ytterbium bromide YbBr2 in Pbca, No. 61 | r2SCAN | volume of the conventional unit cell (Z = 8): 708.0 Å³ | volume per atom: 29.50 Å³
intermetallic LaAgGa6 in P4/mmm, No. 123 | HSE03 | volume of the conventional unit cell (8 atoms): 160.5 Å³
Li3LaBi2 in P-3m1 | HSE06+D3 | volume of the conventional unit cell: 134.0 Å³ | number of formula units Z: 1
intermetallic Sr2InAg4Ga3 in P-4m2, No. 115 | PBEsol | volume of the conventional unit cell: 219.8 Å³ | number of formula units Z: 1
ScNi2TaO6 in R3 | HSE12s | volume of the conventional unit cell (hexagonal axes): 322.3 Å³ | number of formula units Z: 3
BiAlO3 in C2/c | r2SCAN | volume of the conventional unit cell: 440.0 Å³ | number of formula units Z: 8 | volume per atom: 11.00 Å³
PbSn2ZnSeS3 in Cm, No. 8 | HSE06 | volume of the conventional unit cell: 420.4 Å³ | number of atoms in the cell: 16
vanadium cobalt nickel silicide V2CoNi2Si4 in P3m1, No. 156 | PET-OMat-S (machine-learned potential) | volume of the conventional unit cell (9 atoms): 121.7 Å³
Ge-IV | GFN1-xTB (tight binding) | volume of the conventional unit cell (16 atoms): 361.1 Å³
Sr3Ga3Ge2SbO14 in P321, No. 150 | SevenNet-l3i5 (machine-learned potential) | volume of the conventional unit cell (23 atoms): 323.8 Å³
strontium sodium sulfide SrNa2S2 in P-3m1, No. 164 | SevenNet-0 (machine-learned potential) | volume of the conventional unit cell: 126.0 Å³ | number of formula units Z: 1 | volume per atom: 25.19 Å³
barium strontium oxide BaSrO4 in C2/m, No. 12 | PBEsol+D3(BJ) | volume of the conventional unit cell: 180.5 Å³ | number of formula units Z: 2
intermetallic NaBaBi in P63/mmc, No. 194 | r2SCAN+rVV10 | volume of the conventional unit cell: 215.9 Å³ | number of atoms in the cell: 6
hafnium gallium nitride Hf2GaN in P63/mmc, No. 194 | MS1 | volume of the conventional unit cell (Z = 2): 121.5 Å³
sodium iridium boride NaIr3B2 in P6/mmm, No. 191 | r2SCAN | volume of the conventional unit cell: 78.06 Å³ | number of formula units Z: 1
gallium phosphide GaP | PBEsol | volume of the conventional unit cell: 161.0 Å³ | number of formula units Z: 4